Computed values

We ran HSE06 hybrid DFT on Hf3Ta4TiSi4 [Amm2] and found that its cell volume V is 403.3 Å³ and its number of formula units Z is 2.
When NbNi4Al5 [P4/mmm] is calculated with r2SCAN meta-GGA, the cell volume V (10 atoms) is 126.9 Å³.
When PrZnSbO [P4/nmm] is calculated with r2SCAN+rVV10, the cell volume V (8 atoms) is 166.6 Å³ and the volume per atom is 20.82 Å³.
When Ag4CdAl3 [P3m1] is calculated with r2SCAN meta-GGA, the cell volume V (8 atoms) is 136.6 Å³.